Computed values

## BiInN₂ in Pnma
r2SCAN+rVV10 results
magnetic moment per formula unit: 0.00 μB

## Fe4CoMnNi2 in P4/mmm
PW91 results
remark: another spin order may be lower
total magnetic moment per formula unit: 15.72 μB

## C₈H₂₀AsLiO₄ in C2/c
rVV10 results
remark: another spin order may be lower
total magnetic moment per formula unit: 2.00 μB

## FeRuIrSi in F4̄3m
r²SCAN results
total magnetic moment: 4.57 μB per formula unit

## MnOF in C2/m
r2SCAN+U results
net moment: 0.00 μB/formula unit

## Ti2CrNiO6 in R3
r²SCAN results
remark: another spin order may be lower
net moment: 2.0 μB/formula unit

## RuNi₃Pt₂ in P3m1
GAM results
remark: another spin order may be lower
total spin moment per formula unit: 2.24 μB

## CsHBrCl in Pmmn
r2SCAN+rVV10 results
net moment: 0.00 μB/formula unit

## CsUVO₆ in P2₁/c
r²SCAN results
magnetic moment per formula unit: 0.00 μB

## V₂WMo in Fm3̄m
r²SCAN results
magnetic moment: 0.00 μB/formula unit

## CdV₂Se₄ in Fd3̄m
SCAN results
remark: another spin order may be lower
total magnetic moment per formula unit: 4.00 μB

## TiFe₂Co₅ in I4/mmm
r²SCAN results
magnetic moment per formula unit: 13.59 μB

## In4MnPd5 in P4/mmm
MS-B86bl results
remark: not the ground state
magnetic moment: 4.37 μB per formula unit

## Gd₂MoO₅ in P2₁/c
r²SCAN results
total magnetic moment per formula unit: 0.00 μB

## Sr₂InWO₆ in P2₁/c
r2SCAN+U results
total spin moment: 1.0 μB/formula unit

## CsTlRu2O8 in C2/m
r²SCAN results
net magnetic moment: 0.00 μB per formula unit